Computed values

MnPt2CoB2 in Cm was studied in PET-OMat-S (machine-learned potential), where its volume of the conventional unit cell (12 atoms) equals 132.5 Å³ and its volume per atom equals 11.04 Å³.
Ca6Ir6Al2Ga in Immm was studied in r2SCAN, where its unit cell volume (Z = 2) equals 614.3 Å³.
SrPbHfTiO6 in Pmmm was studied in PBEsol, where its conventional cell volume equals 128.7 Å³ and its number of formula units Z equals 1.
Within HSE06+D3, Si2SSe3 in Cm is found to have a cell volume V (12 atoms) of 349.4 Å³.
Ba2ZrTiO6 in P4mm was studied in PW91, where its unit cell volume equals 142.9 Å³ and its number of formula units Z equals 1.
Within r2SCAN+rVV10, Ba4Sb4Se11 in Pnnm is found to have a unit cell volume of 2302 Å³ and a number of atoms in the cell of 76.
Within LDA, Ta2O5 in C2/m is found to have a unit-cell volume of 184.6 Å³ and a number of formula units Z of 2.
CoNiIr in C2/m was studied in r2SCAN, where its unit cell volume (Z = 4) equals 145.6 Å³.
cubic Li3Bi in Fm-3m was studied in PBEsol, where its cell volume equals 293.4 Å³ and its number of formula units Z equals 4.
Ba2TiNbO6 in P4/mmm was studied in r2SCAN, where its volume of the unit cell (Z = 1) equals 133.1 Å³.
Within r2SCAN, Ac2HgZn in Fm-3m is found to have a cell volume V of 503.0 Å³ and a number of formula units Z of 4.
Within PBE+U, CsV3NbO9 in Pmn21 is found to have a cell volume (28 atoms) of 381.6 Å³ and a volume per atom of 13.63 Å³.
Within r2SCAN, K2NaInF6 in Fm-3m is found to have a cell volume of 622.8 Å³, a number of formula units Z of 4 and a volume per atom of 15.57 Å³.
Within MS-B86bl, VMoN in P4/nmm is found to have a volume of the conventional unit cell of 66.33 Å³ and a number of formula units Z of 2.
BaCaHf2O6 in P4/mmm was studied in LAK, where its unit cell volume equals 142.2 Å³, its number of formula units Z equals 1 and its volume per atom equals 14.22 Å³.
Within r2SCAN+rVV10, Rb2HgSe in Fm-3m is found to have a conventional cell volume (Z = 4) of 542.9 Å³.
Within HSE06, BeP2 in P21 is found to have a conventional cell volume (24 atoms) of 386.4 Å³.
Within PET-MAD-S 1.6 (machine-learned potential), HfScB2 in Pmc21 is found to have a unit cell volume (8 atoms) of 105.0 Å³.
A15 Nb3Pb was studied in rev-vdW-DF2, where its unit cell volume equals 157.1 Å³ and its number of atoms in the cell equals 8.
TiTaS4 in P-6m2 was studied in PBE+D3(BJ), where its conventional cell volume (Z = 1) equals 111.4 Å³.
CBr4 in I-42m was studied in rVV10, where its cell volume (10 atoms) equals 288.4 Å³ and its volume per atom equals 28.84 Å³.
Sr4ZnCdGe4O2S12 in P-4 was studied in vdW-DF3-opt2, where its conventional cell volume equals 557.4 Å³ and its number of formula units Z equals 1.
Within r2SCAN, Sr3In2N4 in C2/c is found to have a conventional cell volume of 640.1 Å³ and a number of atoms in the cell of 36.
Y2NiSnSe6 in P21/c was studied in r2SCAN+rVV10, where its volume of the conventional unit cell (Z = 2) equals 460.4 Å³.
Within SevenNet-l3i5 (machine-learned potential), Ti3VSi8 in C222 is found to have a volume of the unit cell of 331.4 Å³, a number of atoms in the cell of 24 and a volume per atom of 13.81 Å³.
Within BLYP, CoNi3Si4 in R3 is found to have a unit cell volume (hexagonal axes, Z = 3) of 286.3 Å³.
Within MACE-MPA-0+D3(BJ) (machine-learned potential), wolframite InTaO4 in P2/c is found to have a unit cell volume (Z = 2) of 147.9 Å³.
Within HSE06, Mg6ZrS8 in Cmmm is found to have a unit cell volume (30 atoms) of 564.0 Å³ and a volume per atom of 18.80 Å³.
KF2 in I4/mmm was studied in r2SCAN+D3(BJ)-ATM, where its unit cell volume (6 atoms) equals 96.19 Å³.
CaSnN2 in R-3m was studied in r2SCAN, where its volume of the unit cell (hexagonal axes, 12 atoms) equals 232.1 Å³ and its volume per atom equals 19.34 Å³.
Within r2SCAN, YCo3 in R-3m is found to have a volume of the conventional unit cell (hexagonal axes) of 200.2 Å³ and a number of formula units Z of 3.
Within r2SCAN, Li4TiO4 in Cmcm is found to have a cell volume V of 355.0 Å³ and a number of atoms in the cell of 36.